DFT results

| Compound | Space group | Case | Theory | Remark | Result | experiment |
|---|---|---|---|---|---|---|
| HfSiGe2O8 | Cmm2, No. 35 | - | mBEEF | - | calculated min. direct gap 2.997 eV | - |
| AlGaAs2(110)/PtGe2 interface | - | - | r2SCAN with HSE06 band edges | this method failed a lab check: a barrier's change between two contacts on one III–V crystal; this method failed a lab check: a barrier's change between two nitrides or other such compounds on Si or Ge | electron barrier height 1.27 eV; hole barrier height 0.47 eV | - |
| VRu3 | P6_3/mmc, No. 194 | - | r²SCAN | - | plasma frequency 5.44 eV; square root of the mean-square Fermi velocity 3.54 ×10⁵ m/s; ρλ 6.62 ×10⁻¹⁶ Ω m²; ωp,min 4.75 eV; maximum Drude plasma frequency 6.59 eV; figure of merit ρλ along the optimal transport axis 4.47 ×10⁻¹⁶ Ω m² | - |
| wurtzite BeO | - | pair made of Li on the Be site and interstitial H (Li_Be–H_i) | PBE0 | - | Eb (Li_Be^0 + H_i^+ → (Li_Be-H_i)^+, > 0 is attractive) 0.41 eV; Eb (Li_Be^- + H_i^+ → (Li_Be-H_i)^0, > 0 is attractive) 1.17 eV; Eb (Li_Be^- + H_i^- → (Li_Be-H_i)^2-, > 0 is attractive) -0.44 eV | - |
| Na5Nd4Si4O16F | I-4, No. 82 | - | r²SCAN | - | valence-band separation Ev1 − Ev2 0.00 eV | - |
| SrCo2GeAs | I4mm, No. 107 | - | r²SCAN | - | average partial charge on strontium by Bader partitioning 1.40 e; average partial charge on cobalt by Bader partitioning -0.06 e; average partial charge on germanium by Bader partitioning -0.48 e; average partial charge on arsenic by Bader partitioning -0.80 e | - |
| YMgRhIr | F-43m, No. 216 | - | r²SCAN | - | bare intraband plasma frequency ħω_p 6.17 eV; energy of the lowest-lying plasmon 13.31 eV; negative of the ratio of the real to the imaginary part of the permittivity at 633 nm 0.66; total solar absorptance of an opaque surface 35 %; visible transmittance T_vis at a film thickness of 10 nm 34 %; interband ε2 averaged over 800–2500 nm 31 | - |
| SrMg4 | I4/m | (110) surface, 10.2 Å film | r²SCAN | - | WF 3.75 eV | - |
| Tl3BiCl6(101) slab | P4_2/m, No. 84 | outermost layer half a layer of Tl, subsurface Cl and Tl, from the bulk band edges | r2SCAN+rVV10 | - | surface electron affinity (EA) 3.34 eV | - |
| ScRuPtAl | Pmmm, No. 47 | - | r²SCAN | - | average partial charge on scandium by Bader partitioning 1.59 e; average partial charge on ruthenium by Bader partitioning -1.38 e; average partial charge on platinum by Bader partitioning -1.99 e; average partial charge on aluminum by Bader partitioning 1.78 e | - |
| C10H12O8 | P-1 | at 4 GPa | HSE06+BSE | - | binding energy E_bind of the lowest momentum-direct exciton 2.221 eV; lowest bright exciton energy 3.199 eV | - |
| CdHg2Zn3S6 | P3m1, No. 156 | - | PET-MAD-S 1.6+D3(BJ) (machine-learned potential) | without LO-TO splitting | highest Γ-point phonon frequency 348 cm-1 | - |
| spinel Mg2SiO4 | - | H on the O site (HO), 1 in 32 | DD-RSH-CAM | - | calculated largest gap near EF 5.481 eV; calculated occupied-unoccupied gap 3.637 eV; cell spin magnetic moment 1 Bohr magnetons; maximum atom-resolved spin moment 0.047 Bohr magnetons | undoped Mg2SiO4 (forsterite, Pnma): band gap = 8.4 eV (single crystal) |
| ordered Ga0.75Al0.25BN2 | P3m1, No. 156 | Si on the B site (SiB) (site 2 of 4), 25% Si | DD-RSH-CAM | doubtful: the moment doesn't fit the electron count, so bands are partly filled on this k-mesh | calculated largest gap near EF 2.721 eV; calculated occupied-unoccupied gap 0.000 eV; cell spin magnetic moment 0.667 Bohr magnetons; maximum atom-resolved spin moment 0.080 Bohr magnetons | - |
| LaMn3Ge2 | P63/mmc | - | r²SCAN | - | net magnetic moment μ 0.52 μB/atom | - |
| C9H12O3S | P2_1, No. 4 | - | r2SCAN+rVV10 | - | conduction-band effective mass 2.50 m_0 | - |
| PtAg3 | C2/m, No. 12 | - | GGA-PBEsol | - | formation energy 0.00 eV/atom | - |
| CuPO4 | P2_1/c, No. 14 | - | r²SCAN | - | hole effective mass along the b axis 1.9 m_0; mh at 17° to the (100) plane normal 2.8 m_0; hole effective mass at 17° from the c axis 5.4 m_0 | - |
| CaBiO3 | R3 | holes | HSE06 with spin–orbit coupling | The holes are so heavy that they may hop rather than move in bands, which the calculation assumes | absolute Seebeck coefficient S(T = 900 K) at doping level N = 1e+18 cm⁻³ 847 μV K⁻¹; absolute Seebeck coefficient S(T = 900 K) at doping level N = 1e+19 cm⁻³ 648 μV K⁻¹; absolute Seebeck coefficient S(T = 900 K) at doping level N = 1e+20 cm⁻³ 450 μV K⁻¹; absolute Seebeck coefficient S(T = 900 K) at doping level N = 1e+21 cm⁻³ 249 μV K⁻¹ | - |
| MgTi2O4 | I4_1/a, No. 88 | - | r2SCAN+U | - | magnitude of the Ti quadrupole coupling constant 22.6 MHz; position of the highest-frequency peak in the titanium NQR spectrum 4.85 MHz; electric field gradient Vzz at O 1.10 ×10²¹ V/m²; asymmetry parameter of the electric field gradient at O 0.73; magnitude of the O quadrupole coupling constant 0.682 MHz; position of the highest-frequency peak in the oxygen NQR spectrum 0.189 MHz | - |
| LaCu2Sn2 | P4/nmm | (112) surface | r²SCAN | - | E_surf 0.97 J m⁻² | - |
| Ba3BiFe2O8 | P-3m1 | - | r2SCAN+U | - | electron DOS mass mde 1.1 m_0; NC (300 K) 2.9e+19 per cm³; energy of the next same-spin conduction band above the lowest conduction band 2.03 eV; hole effective mass 26 m_0; valence-band density-of-states effective mass 22 m_0; effective density of states for holes at T = 300 K 2.6e+21 per cm³ | - |
| ordered FeSb0.5As1.5 | P2_1, No. 4 | - | HSE | - | calculated energy band gap 0.00 eV | - |
| Mg3Zr5 | Pmm2 | - | r²SCAN | - | L* 82; a* coordinate in CIELAB color space 1; CIELAB b* 2; metric chroma C*ab 3 | - |
| KGdNiO3 | Cmcm, No. 63 | - | HSE | - | max. abs. magnetic moment per Gd atom (within atomic spheres) 6.86 Bohr magnetons; max. abs. magnetic moment per Ni atom (within atomic spheres) 1.59 Bohr magnetons | - |
| VMo2O6 | Pmn2_1, No. 31 | gap: HSE06, wavelength: 365, period: 100, width: 30, height: 150 | r2SCAN+U, with independent particles | - | 365 nm refractive index (RI) of the film 2.52; extinction coefficient k of the film at 365 nm 0.49 | - |
| C5H8Cl3MnNO | P2_1/c, No. 14 | - | r2SCAN+rVV10 shifted to the HSE06 gap | - | refractive index nb at 589 nm 1.63; 589 nm refractive index along an indicatrix axis inclined at 12° to a 1.77; refractive index at 49° from [001] at a wavelength of 589 nm 1.81 | - |
| C9H3N3 | C2/c, No. 15 | - | r2SCAN+rVV10 | - | average partial charge on carbon by Bader partitioning 0.31 e; average partial charge on hydrogen by Bader partitioning 0.29 e; average partial charge on nitrogen by Bader partitioning -1.22 e | - |
| SrMoF5 | C2/c, No. 15 | - | r2SCAN+U | - | formation energy -3.37 eV/atom | - |
| Sr2Ni3PdSb4 | P-4m2 | - | r²SCAN | - | reflectance at 450 nm 33 %; reflectance at 550 nm 39 %; reflectance at 633 nm 50 %; reflectance at 650 nm 53 % | - |
| InSb2S4I | C2/m, No. 12 | - | r2SCAN+rVV10 | - | electron effective mass m* (in-plane) 0.29 m_0; electron DOS mass mde 0.63 m_0; NC (300 K) 1.2e+19 per cm³; ΔE to next CB 0.40 eV; hole effective mass 1.1 m_0; hole mass mh along the layers 0.77 m_0 | - |
| Ca2Pd2Cu4P5 | I4/mmm, No. 139 | neutral vacant Ca site (VCa), 26-atom cell | rev-vdW-DF2 | - | DOS within ~0.4 eV of EF 0.357 states/eV per atom | - |